double perovskite Ba2ScNbO6 (Fm-3m, no. 225)
functional: r²SCAN
pressure coefficient of the band gap dE_g/dP: 14.0 meV/GPa
calculated change in band gap per unit volumetric strain: -2.24 eV
calculated dE_g^dir/d ln V: -2.24 eV
bulk modulus: 160 GPa

ScIn2N3 (P3m1, no. 156)
functional: r²SCAN
formation energy: -0.7 eV per atom

AuPS4 (P-1, no. 2), holes in the valence band
functional: HSE06 with spin–orbit coupling
Seebeck coefficient (1e+18 cm⁻³ doping, 300 K): 525 μV K⁻¹
Seebeck coefficient (1e+19 cm⁻³ doping, 300 K): 329 μV K⁻¹
Seebeck coefficient (1e+20 cm⁻³ doping, 300 K): 149 μV K⁻¹
Seebeck coefficient (1e+21 cm⁻³ doping, 300 K): 46 μV K⁻¹

In3GaSbAs3 (Amm2, no. 38)
functional: SevenNet-0 (machine-learned potential)
remark: without LO-TO splitting
highest phonon wavenumber at q = 0 (without LO–TO splitting): 192 1/cm

BiAuO3 (Pnma, no. 62)
functional: r2SCAN+rVV10
mean Bader charge on bismuth atoms: 1.94 e
mean Bader charge on gold atoms: 1.13 e
mean Bader charge on oxygen atoms: -1.03 e

CdSiP2 (I-42d)
functional: HSEsol
top Γ-point phonon frequency ν_max with the long-range dipole-dipole (LO-TO) correction: 522 1/cm

RuNiPtGa (F-43m, no. 216)
functional: r²SCAN
V/N: 14 Å^3/atom

CrFe4Co (P4/mmm)
functional: r²SCAN
reflectivity at 450 nm: 58 %
reflectivity at 550 nm: 54 %
reflectivity at 633 nm: 55 %
reflectivity at 650 nm: 56 %

RePt3 (I4/mmm, no. 139)
functional: HSE06
C13: 250.1 GPa
C33: 480.9 GPa
C44: 196.0 GPa
Poisson's ratio νH in the Hill approximation: 0.296
polycrystalline longitudinal sound velocity: 4.981 km s⁻¹
polycrystalline shear wave velocity: 2.683 km s⁻¹

triclinic Mg2B2O5
functional: Boltzmann equation in the hybrid HSE06
wave-like tunneling fraction of κL at room temperature from the Boltzmann transport equation with HSE06: 6.05 %
κph anisotropy ratio (max/min, 300 K, HSE06-BTE): 1.50
LTC in the most thermally resistive direction at room temperature from the phonon Boltzmann equation at the HSE06 level: 7.47 W/(m·K)
mode-averaged relative phonon linewidth ⟨Γ/ω⟩ (HSE06 + BTE, 300 K): 1.49 %
mean phonon thermal conductivity at room temperature from Boltzmann transport with the HSE06 hybrid functional: 9.45 W/(m·K)
average lattice thermal conductivity at room temperature for a grain size of 20 nm (HSE06): 4.49 W/(m·K)

(100) tetragonal CsSrCl3 surface, 3.9 Å thick film
functional: r²SCAN
CBM depth below vacuum: 1.7 eV

LaMgAuP2 (P3m1, no. 156)
functional: HSE06
calculated VBM–CBM gap: 0.8 eV